Computed values

At the PBEsol level, SnGe3Pb6 [I-4m2] (-3% biaxial strain in the (001) plane) shows a DOS within ~0.2 eV of EF of 0.169 states/eV per atom, an E_strained − E_unstrained of 9.006 meV/atom and a mean in-plane stress (negative in compression) of -1.282 GPa. At the SG4 level, TaNbInC [P-6m2] shows a DOS within ~0.2 eV of EF of 0.420 states/eV per atom. According to rVV10, 1T-vanadium diselenide (at 0.5 GPa) has a DOS within ~0.2 eV of EF of 0.543 states/eV per atom, a mean carrier speed at the Fermi energy of 2.865 10⁵ m/s, a spin polarization ratio near the Fermi energy of 5.71 %, a Hill shear modulus of 25.04 GPa, an E_VRH of 62.53 GPa and an elastic stiffness constant C11 of 105.3 GPa. According to r2SCAN, the (112̄0) face of Ag₅Al₃ [R3m, no. 160] (5.8 Å film) has a DOS within ~0.2 eV of EF of 0.261 states/eV per atom. At the PBEsol level, Ti₂N₂Se [P6₃/mmc, no. 194] shows a DOS within ~0.2 eV of EF of 0.120 states/eV per atom, a Hill shear modulus of 66.50 GPa, an E_VRH of 175.9 GPa, an elastic stiffness constant C11 of 268.2 GPa, an elastic stiffness constant C12 of 153.9 GPa and an elastic stiffness constant C13 of 105.2 GPa. According to SCAN, TaNbWMo [F4̄3m, no. 216] has a DOS within ~0.2 eV of EF of 0.585 states/eV per atom and a mean carrier speed at the Fermi energy of 8.044 10⁵ m/s. According to OFR2, Ta₂ZrWC₃ [R3m, no. 160] (on the lattice of Ta2NbWC3) has a DOS within ~0.2 eV of EF of 0.427 states/eV per atom. According to PBEsol, anti-NiAs-type rhodium monoboride has a DOS within ~0.2 eV of EF of 0.131 states/eV per atom. At the r2SCAN level, NbTe3 [Cmcm] shows a DOS within ~0.2 eV of EF of 0.415 states/eV per atom. At the SOGGA level, Cu₂Zn₄GeSi [P6̄m2, no. 187] shows a DOS within ~0.2 eV of EF of 0.326 states/eV per atom. At the vdW-DF3-opt2 level, Nb₂Si [P6₃/mmc, no. 194] (on the lattice of Hf2Si) shows a DOS within ~0.2 eV of EF of 0.947 states/eV per atom. At the MS-PBEl level, Ba₃GeAlSn₂ [Imm2, no. 44] shows a DOS within ~0.2 eV of EF of 0.471 states/eV per atom. According to HSEsol+SOC, MgSb₂ [Immm, no. 71] has a DOS within ~0.2 eV of EF of 0.282 states/eV per atom. At the rVV10 level, Hf₃Se₄Te₂ [C2/m, no. 12] (-4.5% biaxial strain in the (100) plane) shows a DOS within ~0.2 eV of EF of 0.195 states/eV per atom, an E_strained − E_unstrained of 23.13 meV/atom and a mean in-plane stress (negative in compression) of -2.395 GPa. At the r2SCAN-L level, a film, in (110) orientation, of YZr₂Ga (about 8 Å thick (on the ordered crystal's own axes), with Hf for the outermost Zr) shows a DOS within ~0.2 eV of EF of 1.107 states/eV per atom. At the WC level, Ti4C2PSe [P-6m2] shows a DOS within ~0.2 eV of EF of 0.419 states/eV per atom. At the PBEsol level, PtPdNi₃ [Imm2, no. 44] shows a DOS within ~0.2 eV of EF of 1.578 states/eV per atom, a spin polarization ratio near the Fermi energy of -72.10 % and a maximum local spin moment of 0.768 μB. According to optB88-vdW, Sr₂IrCd [Cm, no. 8] (+2.25% biaxial strain in the (001) plane) has a DOS within ~0.2 eV of EF of 0.702 states/eV per atom, a mean carrier speed at the Fermi energy of 3.690 10⁵ m/s, an E_strained − E_unstrained of 9.583 meV/atom and a mean in-plane stress (negative in compression) of 1.821 GPa. At the PBEsol level, Th3As4 [R-3m] shows a DOS within ~0.2 eV of EF of 0.348 states/eV per atom, a Hill shear modulus of 17.88 GPa, an E_VRH of 49.92 GPa, an elastic stiffness constant C11 of 112.7 GPa, an elastic stiffness constant C12 of 94.58 GPa and an elastic stiffness constant C13 of 69.95 GPa. At the rev-vdW-DF2 level, HfTiS2Se2 [P-3m1] (+1% biaxial strain in the (0001) plane) shows a DOS within ~0.2 eV of EF of 0.274 states/eV per atom, an E_strained − E_unstrained of 1.534 meV/atom and a mean in-plane stress (negative in compression) of 1.308 GPa. At the HISS level, the (110) face of MgRhSb [F4̄3m, no. 216] (6.6 Å film) shows a DOS within ~0.2 eV of EF of 0.368 states/eV per atom. At the HSEsol level, Au2GeSSe2 [Imm2] shows a DOS within ~0.2 eV of EF of 0.137 states/eV per atom. At the HSE06 level, Ti₅Cu₃ [P4/mmm, no. 123] shows a DOS within ~0.2 eV of EF of 0.509 states/eV per atom. At the HSE06 level, YFe₂GeP [I4mm, no. 107] shows a DOS within ~0.2 eV of EF of 0.326 states/eV per atom. According to rVV10, ZrVS3Se [P3m1] has a DOS within ~0.2 eV of EF of 0.341 states/eV per atom, a spin polarization ratio near the Fermi energy of 84.29 %, a Hill shear modulus of 22.99 GPa, an E_VRH of 57.73 GPa, an elastic stiffness constant C11 of 115.5 GPa and an elastic stiffness constant C12 of 35.48 GPa. At the r2SCAN+SOC level, La₂Ag₂SiAl [P3m1, no. 156] shows a DOS within ~0.2 eV of EF of 0.672 states/eV per atom. According to vdW-DF-C09, TiNi₄Pt₅ [P4/mmm, no. 123] has a DOS within ~0.2 eV of EF of 1.426 states/eV per atom, a spin polarization ratio near the Fermi energy of -32.33 % and a maximum local spin moment of 0.644 μB. According to HSE06, Nb4CuSn [I422] (on the lattice of Nb4CuGa) has a DOS within ~0.2 eV of EF of 0.549 states/eV per atom. According to PBEsol, TiV₃ [Fm3̄m, no. 225] has a DOS within ~0.2 eV of EF of 1.928 states/eV per atom, a mean carrier speed at the Fermi energy of 3.325 10⁵ m/s, an unscreened plasma energy averaged over polarisation directions of 7.218 eV and a direction-averaged resistivity scaling figure of merit (ρ0λ) of 3.667 10⁻¹⁶ Ω m². According to WC, CoPtSi₂ [P2₁, no. 4] has a DOS within ~0.2 eV of EF of 0.392 states/eV per atom. At the r2SCAN level, Zr5W3 [P4/mmm] (on the lattice of Ta5W3) shows a DOS within ~0.2 eV of EF of 1.312 states/eV per atom. According to PBEsol+SOC, YRu₃B₂ [P6/mmm, no. 191] (on the lattice of URu3B2) has a DOS within ~0.2 eV of EF of 0.606 states/eV per atom.